Q: What does HSE06 give for D022 TaNi3 [I4/mmm] (-3.6% biaxial strain in the (001) plane) (remark: without LO-TO splitting)?
A: The highest phonon wavenumber at q = 0 (without LO–TO splitting) is 297 cm-1.